Calculated properties

When monoclinic NiBi3Te (No. 11) is calculated with r²SCAN+rVV10, the colour CIELAB (L*) is 80, the colour CIELAB (a*) is -1, the colour CIELAB (b*) is 0.00 and the colour CIELAB (C*) is 1.
When tetragonal CeW2Si2C (No. 123) is calculated with r2SCAN meta-GGA, the colour CIELAB (L*) is 76, the colour CIELAB (a*) is -2, the colour CIELAB (b*) is 3 and the colour CIELAB (C*) is 3.
We ran r2SCAN meta-GGA on tetragonal LaCoC2 (No. 76) and found that its colour CIELAB (L*) is 73, its colour CIELAB (a*) is 3, its colour CIELAB (b*) is 3 and its colour CIELAB (C*) is 4.
When La2AuZn4Si3 (P-4m2) is calculated with r2SCAN meta-GGA, the colour CIELAB (L*) is 79, the colour CIELAB (a*) is -1, the colour CIELAB (b*) is 0.00 and the colour CIELAB (C*) is 1.
When orthorhombic Mg4PdSn2 (No. 65) is calculated with r2SCAN meta-GGA, the colour CIELAB (L*) is 80, the colour CIELAB (a*) is -1, the colour CIELAB (b*) is -4 and the colour CIELAB (C*) is 4.
We ran r2SCAN meta-GGA on cubic CrMnRuSn (No. 216) and found that its colour CIELAB (L*) is 73, its colour CIELAB (a*) is 2, its colour CIELAB (b*) is 4 and its colour CIELAB (C*) is 4.
We ran r2SCAN meta-GGA on orthorhombic Ca3RhSi3 (No. 63) and found that its colour CIELAB (L*) is 76, its colour CIELAB (a*) is -5, its colour CIELAB (b*) is 7 and its colour CIELAB (C*) is 8.
We ran r2SCAN meta-GGA on tetragonal Y2NiIr3Ga4 (No. 115) and found that its colour CIELAB (L*) is 79, its colour CIELAB (a*) is 1, its colour CIELAB (b*) is 0.00 and its colour CIELAB (C*) is 1.
We ran r2SCAN meta-GGA on LaRu2Si2N (I4/mmm) and found that its colour CIELAB (L*) is 70, its colour CIELAB (a*) is -1, its colour CIELAB (b*) is -2 and its colour CIELAB (C*) is 2.
When La8RuAg2 (C2/m) is calculated with r2SCAN meta-GGA, the colour CIELAB (L*) is 83, the colour CIELAB (a*) is 0.00, the colour CIELAB (b*) is 4 and the colour CIELAB (C*) is 4.
We ran r2SCAN meta-GGA on tetragonal BaPt4Au8 (No. 139) and found that its colour CIELAB (L*) is 76, its colour CIELAB (a*) is 1, its colour CIELAB (b*) is 4 and its colour CIELAB (C*) is 4.
When monoclinic Eu2Zn2P3 (No. 12) is calculated with r2SCAN meta-GGA, the colour CIELAB (L*) is 66, the colour CIELAB (a*) is -1, the colour CIELAB (b*) is -4 and the colour CIELAB (C*) is 4.
When tetragonal Ca2InSi2 (No. 127) is calculated with r2SCAN meta-GGA, the colour CIELAB (L*) is 74, the colour CIELAB (a*) is -4, the colour CIELAB (b*) is -3 and the colour CIELAB (C*) is 5.
We ran r2SCAN meta-GGA on orthorhombic Ti2Ta2VB6 (No. 65) and found that its colour CIELAB (L*) is 75, its colour CIELAB (a*) is 2, its colour CIELAB (b*) is 3 and its colour CIELAB (C*) is 4.
When CoIrAl2 (P4/mmm) is calculated with r2SCAN meta-GGA, the colour CIELAB (L*) is 72, the colour CIELAB (a*) is 3, the colour CIELAB (b*) is 5 and the colour CIELAB (C*) is 5.
When La5P4S (I4/mmm) is calculated with r²SCAN+rVV10, the colour CIELAB (L*) is 62, the colour CIELAB (a*) is 1, the colour CIELAB (b*) is 2 and the colour CIELAB (C*) is 2.
We ran r2SCAN meta-GGA on tetragonal Pd6ZnSi (No. 139) and found that its colour CIELAB (L*) is 80, its colour CIELAB (a*) is 2, its colour CIELAB (b*) is 3 and its colour CIELAB (C*) is 4.
When rhombohedral CaPd4In2Ga (No. 166) is calculated with r2SCAN meta-GGA, the colour CIELAB (L*) is 77, the colour CIELAB (a*) is 11, the colour CIELAB (b*) is 10 and the colour CIELAB (C*) is 15.
When orthorhombic Zr2Co2Ga (No. 71) is calculated with r2SCAN meta-GGA, the colour CIELAB (L*) is 77, the colour CIELAB (a*) is 2, the colour CIELAB (b*) is 0.00 and the colour CIELAB (C*) is 2.
We ran r²SCAN+rVV10 on Y6Si2BiSe3 (C2/m) and found that its colour CIELAB (L*) is 65, its colour CIELAB (a*) is 3, its colour CIELAB (b*) is 0.00 and its colour CIELAB (C*) is 3.
When orthorhombic V6Mo5Rh (No. 71) is calculated with r2SCAN meta-GGA, the colour CIELAB (L*) is 82, the colour CIELAB (a*) is 2, the colour CIELAB (b*) is 3 and the colour CIELAB (C*) is 3.
When tetragonal CaIr2Zn2B (No. 123) is calculated with r2SCAN meta-GGA, the colour CIELAB (L*) is 68, the colour CIELAB (a*) is 5, the colour CIELAB (b*) is -2 and the colour CIELAB (C*) is 5.
When monoclinic Y3NiPd2 (No. 11) is calculated with r2SCAN meta-GGA, the colour CIELAB (L*) is 78, the colour CIELAB (a*) is 0.00, the colour CIELAB (b*) is 4 and the colour CIELAB (C*) is 4.
We ran r2SCAN meta-GGA on tetragonal ZrAu2Al2 (No. 129) and found that its colour CIELAB (L*) is 75, its colour CIELAB (a*) is -1, its colour CIELAB (b*) is 1 and its colour CIELAB (C*) is 1.